Calculated properties

## NbVIr₆ (space group No. 187)
DFT-r2SCAN results
interband ε2 (0.5 eV): 34
interband ε2 (0.75 eV): 31
interband ε2 (1 eV): 34
interband ε2 (1.25 eV): 29
interband ε2 (1.5 eV): 39
interband ε2 (2 eV): 44

## Zr2Ta2Au (space group I4/mmm)
DFT-r2SCAN results
density of states within about 0.2 eV of the Fermi level: 0.913 states/eV per atom
Drude plasma energy (mean over directions): 4.424 eV
Drude plasma energy (in the basal plane): 4.639 eV
Drude plasma energy (along c): 3.959 eV
resistivity times mean free path, ρλ (mean over directions): 10.51 10⁻¹⁶ Ω m²
resistivity times mean free path, ρλ (in the basal plane): 9.448 10⁻¹⁶ Ω m²

## Li₂B₆O₉F₂ (space group No. 9), antisite O on the F sublattice (OF), Wyckoff position 4a (0.27, 0.36, 0.15)
r2SCAN with HSE06 band edges results
zero phonon line (electron capture at charge 0): 5.65 eV
relaxation energy (electron capture at charge 0): 1.51 eV
mean phonon energy (electron capture at charge 0): 114 meV
lower bound on the Huang Rhys factor (electron capture at charge 0): 13.2
classical barrier to nonradiative capture (electron capture at charge 0): 2.83 eV
emission peak if radiative (electron capture at charge 0): 4.14 eV

## Nb₂CoCu (space group No. 139), -3% [110] uniaxial strain
r2SCAN+rVV10 results
density of states within about 0.2 eV of the Fermi level: 0.805 states/eV per atom
energy relative to the unstrained cell: 12.33 meV/atom
uniaxial stress, positive in tension: -9.485 GPa